* monoclinic LaLuO6V2 (P21): r2SCAN+U crystal density 7.31 g cm⁻³, ΔE vs. competing phases 24 meV per atom
* orthorhombic Be6Rh5Zn (Immm): DFT (r2SCAN) electronic DOS at the Fermi energy 0.23 per eV per atom
* cubic AgCr4MnSe8 (F-43m): DFT (r2SCAN) magnetic moment per atom 1.1 μ_B/atom
* orthorhombic Bi2RhSr (Cmcm): r2SCAN+rVV10 Fermi-level density of states g(EF) in the presence of SOC 0.40 per eV per atom
* Cu (001) on PdCoO2 (01−12): r2SCAN+rVV10 equilibrium interfacial distance d0 1.65 Å
* BaTmFe4O7 (P21): r2SCAN+U shifted to the HSE06 gap (remark: 4f levels left out) calculated absorption threshold measured from the band-gap energy 0.03 eV, photon energy at which the direct absorption coefficient reaches 10 μm⁻¹ 2.63 eV, α_direct at λ = 589 nm 0.00 per μm, η_max of an ideal 0.5 μm thick solar cell (direct transitions only) 14.5 %
* tetragonal Al2NbTi (P4/mmm): DFT (r2SCAN) bulk modulus 138 GPa
* rhombohedral La7Mo7O30 (R-3): r2SCAN+rVV10 mean atomic volume 13 A^3/atom
* orthorhombic Au2PtZn4 (Cmmm): DFT (r2SCAN) second-order elastic constant C44 23.6 GPa, second-order elastic constant C55 47.9 GPa, second-order elastic constant C66 61.1 GPa
* orthorhombic Ag2AlBiSe4 (Pmn21): r2SCAN shifted to the HSE06 gap + SOC calculated absorption threshold measured from the band-gap energy 0.31 eV, photon energy at which the direct absorption coefficient reaches 10 μm⁻¹ 1.78 eV, α_direct at λ = 589 nm 21 per μm, η_max of an ideal 0.5 μm thick solar cell (direct transitions only) 23.3 %
* C54 Si2Ti, Ir-for-Si substitution, 1 in every 24 substituted: TM (remark: doubtful: it includes the strain energy of another functional's geometry) substitutional energy 1.3 eV
* SrZnSeO5 (C2/c), on the lattice of SrZnTeO5: HISS (remark: without LO-TO splitting) maximum zone-center phonon frequency (no LO-TO splitting) 729 cm⁻¹